DFT results

At the r2SCAN level, LaRh2Al3 in Cmcm, No. 63 shows a conventional cell volume of 442.1 Å³ and a number of atoms in the cell of 24.

At the r2SCAN level, Ba2Au2Sn in C2/c, No. 15 shows a unit cell volume (20 atoms) of 605.2 Å³.

At the MACE-MPA-0 (machine-learned potential) level, YAs3O8 in Cm, No. 8 shows a cell volume V of 277.1 Å³ and a number of formula units Z of 2.

At the r2SCAN level, Sc5AsSe5 in C2/m, No. 12 shows a cell volume V of 482.5 Å³, a number of formula units Z of 2 and a volume per atom of 21.93 Å³.

At the HSE06 level, HgNbO3 in C2/m, No. 12 shows a unit-cell volume (Z = 4) of 361.4 Å³.

At the SevenNet-l3i5 (machine-learned potential) level, CdGeBi2 in I-42d shows a cell volume V (Z = 4) of 590.5 Å³.

At the r2SCAN level, Rb2BiReO6 in R3m, No. 160 shows a unit-cell volume (hexagonal axes) of 618.6 Å³ and a number of formula units Z of 3.

At the r²SCAN+rVV10 level, LiAuSc6I12 in R-3, No. 148 shows a unit cell volume (hexagonal axes) of 1952 Å³, a number of atoms in the cell of 60 and a volume per atom of 32.53 Å³.

According to r2SCAN, Ca2SiO4 (C2S) in P21/c, No. 14 has a unit cell volume of 376.8 Å³ and a number of formula units Z of 4.

According to PBEsol, vacancy-ordered double perovskite rubidium hexabromotitanate(IV) has a cell volume of 1125 Å³ and a number of formula units Z of 4.

At the LDA level, RhNi in P4/mmm, No. 123 shows a unit-cell volume (Z = 1) of 23.44 Å³.

According to PBEsol, Cu2SiSe3 in Imm2, No. 44 has a cell volume V (Z = 2) of 243.7 Å³ and a volume per atom of 20.31 Å³.

According to PET-OMat-S (machine-learned potential), TiPtAg in I4mm, No. 107 has a cell volume V (6 atoms) of 98.99 Å³.

According to r2SCAN, Dion–Jacobson RbNdTa2O7 in P4/mmm, No. 123 has a volume of the conventional unit cell (11 atoms) of 167.2 Å³.

According to PET-OMAD-S (machine-learned potential), beta-nickel monoaluminide has a volume of the unit cell (2 atoms) of 23.47 Å³.

At the r²SCAN+rVV10 level, NiCrTe4 in C2/m shows a volume of the conventional unit cell of 297.5 Å³ and a number of formula units Z of 2.

At the PBEsol level, Cd3HgSe2Te2 in P3m1, No. 156 shows a conventional cell volume of 249.7 Å³ and a number of atoms in the cell of 8.

According to LAK, AgBeSb in P63mc, No. 186 has a unit-cell volume of 127.1 Å³, a number of atoms in the cell of 6 and a volume per atom of 21.19 Å³.

According to r2SCAN, Mn7OsIr2Ga2 in P-4m2, No. 115 has a volume of the unit cell of 166.2 Å³, a number of atoms in the cell of 12 and a volume per atom of 13.85 Å³.

At the PET-MAD-S 1.6 (machine-learned potential) level, LiPbF3 in R3m, No. 160 shows a cell volume (hexagonal axes, 15 atoms) of 182.3 Å³ and a volume per atom of 12.16 Å³.

At the PET-OMAD-S (machine-learned potential) level, zincblende aluminium phosphide shows a unit-cell volume of 163.7 Å³ and a number of formula units Z of 4.

According to AM05, KSe (dipotassium diselenide) in P63/mmc, No. 194 has a volume of the conventional unit cell of 277.0 Å³ and a number of atoms in the cell of 8.

At the r²SCAN+rVV10 level, CoCrTe2 in P21/c shows a unit cell volume (Z = 4) of 381.9 Å³.

At the PET-MAD-S 1.6 (machine-learned potential) level, Ta2MoGa in P4/mmm, No. 123 shows a unit cell volume of 65.93 Å³ and a number of formula units Z of 1.